First-principles data

* ZrCr2 (Cmcm): r2SCAN+SOC Zr orbital magnetic moment (spin quantization axis along a) -0.006 μB, Zr orbital moment for magnetization along the c axis 0.000 μB